Calculated properties

Q: What does r²SCAN give for BaBi4Cu3O12 in Im-3?
A: The energy above hull is 70 meV/atom, the cohesive energy is 4.02 eV/atom, the states at Fermi level is 0.08 per eV per atom, the unenhanced Sommerfeld coefficient is 3.6 mJ/(mol K²), the density is 8.30 g/cm³ and the formation energy with spin-orbit coupling is -1.078 eV/atom.

Q: What does r²SCAN+rVV10 give for La8As3Se4 in C2/m?
A: The energy above hull is 48 meV/atom, the cohesive energy is 5.53 eV/atom, the states at Fermi level is 0.45 per eV per atom, the unenhanced Sommerfeld coefficient is 16.1 mJ/(mol K²) and the density is 6.06 g/cm³.

Q: What does r²SCAN give for Y4AsP2Se in P2/m?
A: The energy above hull is 0.0 meV/atom, the cohesive energy is 5.55 eV/atom, the states at Fermi level is 0.21 per eV per atom, the unenhanced Sommerfeld coefficient is 3.92 mJ/(mol K²) and the density is 5.03 g/cm³.

Task: estimate the r²SCAN result for Ca4Pd2Zn3 in C2/m.
Answer: energy above hull 49 meV/atom, cohesive energy 2.79 eV/atom, states at Fermi level 0.53 per eV per atom, unenhanced Sommerfeld coefficient 11.16 mJ/(mol K²) and density 4.41 g/cm³

Task: estimate the r²SCAN+U+rVV10 result for LiV5Cl12 in C2/m.
Answer: energy above hull 1 meV/atom, states at Fermi level 0.36 per eV per atom, unenhanced Sommerfeld coefficient 15.1 mJ/(mol K²) and density 2.97 g/cm³

Q: What does r²SCAN+U give for K3MnRe2O9 in P-3m1?
A: The energy above hull is 36 meV/atom, the states at Fermi level is 0.16 per eV per atom, the unenhanced Sommerfeld coefficient is 5.9 mJ/(mol K²), the density is 6.08 g/cm³ and the formation energy with spin-orbit coupling is -2.039 eV/atom.

Q: What does r²SCAN give for V15Mn in Cmmm?
A: The energy above hull is 9 meV/atom, the cohesive energy is 4.60 eV/atom, the states at Fermi level is 1.34 per eV per atom, the unenhanced Sommerfeld coefficient is 50.4 mJ/(mol K²) and the density is 6.46 g/cm³.

Q: What does r²SCAN give for Ca2Au3Ge2 in C2/m?
A: The energy above hull is 116 meV/atom, the cohesive energy is 3.75 eV/atom, the states at Fermi level is 0.31 per eV per atom, the unenhanced Sommerfeld coefficient is 5.04 mJ/(mol K²), the density is 9.34 g/cm³ and the formation energy with spin-orbit coupling is -0.585 eV/atom.

Task: estimate the r²SCAN result for Au14InSb in Amm2.
Answer: energy above hull 61 meV/atom, cohesive energy 3.28 eV/atom, states at Fermi level 0.29 per eV per atom, unenhanced Sommerfeld coefficient 10.9 mJ/(mol K²), density 16.93 g/cm³ and formation energy with spin-orbit coupling 0.024 eV/atom

Q: What does r²SCAN give for Hf4TiPd in P4/mmm?
A: The energy above hull is 63 meV/atom, the cohesive energy is 5.90 eV/atom, the states at Fermi level is 1.06 per eV per atom, the unenhanced Sommerfeld coefficient is 15.00 mJ/(mol K²), the density is 11.93 g/cm³ and the formation energy with spin-orbit coupling is -0.202 eV/atom.

Q: What does r²SCAN give for TiIr2Be in Fm-3m?
A: The energy above hull is 0.0 meV/atom, the cohesive energy is 6.57 eV/atom, the states at Fermi level is 0.018 per eV per atom, the unenhanced Sommerfeld coefficient is 0.16 mJ/(mol K²), the density is 14.13 g/cm³ and the formation energy with spin-orbit coupling is -0.872 eV/atom.

Q: What does r²SCAN give for Sc3Se in I-4?
A: The energy above hull is 91 meV/atom, the cohesive energy is 4.48 eV/atom, the states at Fermi level is 0.86 per eV per atom, the unenhanced Sommerfeld coefficient is 8.08 mJ/(mol K²) and the density is 4.18 g/cm³.

Q: What does r²SCAN give for WRhPt2 in I-4m2?
A: The energy above hull is 27 meV/atom, the cohesive energy is 6.47 eV/atom, the states at Fermi level is 0.68 per eV per atom, the unenhanced Sommerfeld coefficient is 6.40 mJ/(mol K²), the density is 18.95 g/cm³ and the formation energy with spin-orbit coupling is -0.261 eV/atom.

Q: What does r²SCAN give for CaAg4As2 in R-3m?
A: The energy above hull is 36 meV/atom, the cohesive energy is 3.11 eV/atom, the states at Fermi level is 0.09 per eV per atom, the unenhanced Sommerfeld coefficient is 1.47 mJ/(mol K²) and the density is 7.42 g/cm³.

Task: estimate the r²SCAN result for LaFeSi2 in Pnma.
Answer: energy above hull 35 meV/atom, cohesive energy 5.03 eV/atom, states at Fermi level 0.48 per eV per atom, unenhanced Sommerfeld coefficient 4.52 mJ/(mol K²) and density 5.57 g/cm³

Task: estimate the r²SCAN result for BaPdAgIn in R3m.
Answer: energy above hull 40 meV/atom, cohesive energy 3.36 eV/atom, states at Fermi level 0.52 per eV per atom, unenhanced Sommerfeld coefficient 4.92 mJ/(mol K²) and density 7.07 g/cm³

Task: estimate the r²SCAN result for YGa5Al in P4/mmm.
Answer: energy above hull 120 meV/atom, cohesive energy 3.35 eV/atom, states at Fermi level 0.35 per eV per atom, unenhanced Sommerfeld coefficient 5.74 mJ/(mol K²) and density 5.74 g/cm³

Task: estimate the r²SCAN result for TaRh in P4/mmm.
Answer: energy above hull 23 meV/atom, cohesive energy 7.20 eV/atom, states at Fermi level 0.71 per eV per atom, unenhanced Sommerfeld coefficient 3.32 mJ/(mol K²), density 15.1 g/cm³ and formation energy with spin-orbit coupling -0.504 eV/atom

Task: estimate the r²SCAN result for Mg8Pd2Cu in C2/m.
Answer: energy above hull 42 meV/atom, cohesive energy 2.63 eV/atom, states at Fermi level 0.34 per eV per atom, unenhanced Sommerfeld coefficient 8.8 mJ/(mol K²) and density 3.81 g/cm³

Q: What does r²SCAN+rVV10 give for NbTeSe4 in C2/c?
A: The energy above hull is 70 meV/atom, the cohesive energy is 3.82 eV/atom, the states at Fermi level is 0.39 per eV per atom, the unenhanced Sommerfeld coefficient is 5.46 mJ/(mol K²), the density is 5.90 g/cm³ and the formation energy with spin-orbit coupling is -0.473 eV/atom.

Q: What does r²SCAN give for PuNiP in P63/mmc?
A: The energy above hull is 0.0 meV/atom, the cohesive energy is 4.89 eV/atom, the states at Fermi level is 0.54 per eV per atom, the unenhanced Sommerfeld coefficient is 3.84 mJ/(mol K²), the density is 10.65 g/cm³ and the formation energy with spin-orbit coupling is -1.129 eV/atom.

Q: What does r²SCAN give for GdMn4Al8 in I4/mmm?
A: The energy above hull is 0.0 meV/atom, the cohesive energy is 3.87 eV/atom, the states at Fermi level is 0.45 per eV per atom, the unenhanced Sommerfeld coefficient is 13.9 mJ/(mol K²) and the density is 4.82 g/cm³.

Q: What does r²SCAN give for Y2AuP2O in C2/m?
A: The energy above hull is 68 meV/atom, the cohesive energy is 5.42 eV/atom, the states at Fermi level is 0.05 per eV per atom, the unenhanced Sommerfeld coefficient is 0.66 mJ/(mol K²), the density is 6.70 g/cm³ and the formation energy with spin-orbit coupling is -1.883 eV/atom.

Task: estimate the r²SCAN result for Sc3Se2S in Immm.
Answer: energy above hull 47 meV/atom, cohesive energy 5.26 eV/atom, states at Fermi level 0.50 per eV per atom, unenhanced Sommerfeld coefficient 7.02 mJ/(mol K²) and density 4.60 g/cm³

Q: What does r²SCAN+rVV10 give for CaHfSb2 in R-3m?
A: The energy above hull is 0.0 meV/atom, the cohesive energy is 4.53 eV/atom, the states at Fermi level is 0.18 per eV per atom, the unenhanced Sommerfeld coefficient is 1.68 mJ/(mol K²), the density is 6.95 g/cm³ and the formation energy with spin-orbit coupling is -0.915 eV/atom.

Q: What does r²SCAN give for ScIr2Ga7 in I4/mmm?
A: The energy above hull is 49 meV/atom, the cohesive energy is 4.32 eV/atom, the states at Fermi level is 0.44 per eV per atom, the unenhanced Sommerfeld coefficient is 10.4 mJ/(mol K²), the density is 8.94 g/cm³ and the formation energy with spin-orbit coupling is -0.498 eV/atom.

Q: What does r²SCAN+rVV10 give for Ag2PbAuCl8 in P2/m?
A: The energy above hull is 86 meV/atom, the cohesive energy is 2.69 eV/atom, the states at Fermi level is 0.33 per eV per atom, the unenhanced Sommerfeld coefficient is 9.5 mJ/(mol K²), the density is 4.75 g/cm³ and the formation energy with spin-orbit coupling is -0.690 eV/atom.

Q: What does r²SCAN give for Sr2IrPdN in P4/mmm?
A: The energy above hull is 30 meV/atom, the cohesive energy is 4.57 eV/atom, the states at Fermi level is 0.30 per eV per atom, the unenhanced Sommerfeld coefficient is 3.60 mJ/(mol K²), the density is 7.45 g/cm³ and the formation energy with spin-orbit coupling is -0.633 eV/atom.

Q: What does r²SCAN give for Ca2IrPd3Sb4 in P-4m2?
A: The energy above hull is 109 meV/atom, the cohesive energy is 4.04 eV/atom, the states at Fermi level is 0.57 per eV per atom, the unenhanced Sommerfeld coefficient is 13.5 mJ/(mol K²), the density is 8.02 g/cm³ and the formation energy with spin-orbit coupling is -0.660 eV/atom.

Q: What does r²SCAN give for Fe2Pd6Al in Fmmm?
A: The energy above hull is 20 meV/atom, the cohesive energy is 4.53 eV/atom, the states at Fermi level is 0.47 per eV per atom, the unenhanced Sommerfeld coefficient is 9.99 mJ/(mol K²) and the density is 10 g/cm³.

Q: What does r²SCAN give for TiVAs2 in P-3m1?
A: The energy above hull is 6 meV/atom, the cohesive energy is 4.63 eV/atom, the states at Fermi level is 0.53 per eV per atom, the unenhanced Sommerfeld coefficient is 5.00 mJ/(mol K²) and the density is 5.98 g/cm³.

Q: What does r²SCAN give for ThCr2Si2-type CeNi2As2?
A: The energy above hull is 38 meV/atom, the cohesive energy is 4.67 eV/atom, the states at Fermi level is 0.39 per eV per atom, the unenhanced Sommerfeld coefficient is 4.55 mJ/(mol K²) and the density is 8.09 g/cm³.